DFT results

NiPr2BaO5 (Immm) / r²SCAN+U (remark: without LO-TO splitting) / highest zone-center phonon frequency 678 cm⁻¹